DFT results

Within r²SCAN, Sc2HfCo (Pnma) is found to have a σ<sub>abs</sub>/V for a small spherical nanoparticle in water at λ = 400–700 nm of 14 μm²/μm³ and a σ<sub>abs</sub>/V for a small spherical nanoparticle in water at λ = 700–1350 nm of 4.4 μm²/μm³. Within r2SCAN+rVV10, the TiSi<sub>2</sub>(010) [Cmcm]/orthorhombic MgTi<sub>2</sub>O<sub>5</sub>(110) interface is found to have a shortest interatomic distance across the interface of 1.92 Å and a potential step due to the interface dipole of -0.20 eV. Within r²SCAN, CBTS (BaCu<sub>2</sub>SnS<sub>4</sub>) (P3<sub>1</sub>21, trigonal) (remark: signs depend on the cell's orientation) is found to have a piezoelectric coefficient d<sub>11</sub> of 2.4 pC/N and a piezoelectric coefficient d<sub>14</sub> of -1.0 pC/N. Within r2SCAN+rVV10, C<sub>12</sub>H<sub>12</sub>CdN<sub>12</sub> (P-1, triclinic) is found to have a ratio of bulk to shear moduli (K/G) of 2.66, a longitudinal elastic wave velocity (v<sub>l</sub>) of 3.78 km s⁻¹, a v<sub>t</sub> of 1.89 km s⁻¹, a mean sound speed of 2.12 km s⁻¹, a characteristic Debye temperature Θ of 285 K and a κ<sub>min</sub> of 0.86 W/m-K.